DFT results

r²SCAN predicts that the 121Sb Mössbauer effect in CaPd2SbH (Cmcm, No. 63) has a chemical isomer shift of antimony with respect to InSb of 1.78 mm/s, an antimony nuclear quadrupole coupling e²Qq of -1.12 mm/s, a main component Vzz of the EFG tensor at Sb of 2.56 ×10²¹ V/m² and an electric field gradient asymmetry η at the antimony nucleus of 0.60. r²SCAN predicts that the 121Sb Mössbauer effect in MgRu2Sb (Fm-3m, No. 225) has a chemical isomer shift of antimony with respect to InSb of 4.20 mm/s and an antimony nuclear quadrupole coupling e²Qq of 0.00 mm/s. r²SCAN predicts that the 121Sb Mössbauer effect in Ca3Fe3SbSi2O14 (P321, No. 150) has a chemical isomer shift of antimony with respect to InSb of 8.01 mm/s, an antimony nuclear quadrupole coupling e²Qq of 1.51 mm/s, a main component Vzz of the EFG tensor at Sb of -3.44 ×10²¹ V/m² and an electric field gradient asymmetry η at the antimony nucleus of 0.04. r²SCAN gives the 121Sb Mössbauer effect in Ta6RhSb (Pm-3, No. 200) a chemical isomer shift of antimony with respect to InSb of 3.44 mm/s and an antimony nuclear quadrupole coupling e²Qq of 0.00 mm/s. r2SCAN+rVV10 gives the 121Sb Mössbauer effect in Sn2Sb2Te5 (P-3m1, No. 164) a chemical isomer shift of antimony with respect to InSb of -5.86 mm/s, an antimony nuclear quadrupole coupling e²Qq of -0.56 mm/s, a main component Vzz of the EFG tensor at Sb of 1.27 ×10²¹ V/m² and an electric field gradient asymmetry η at the antimony nucleus of 0.00.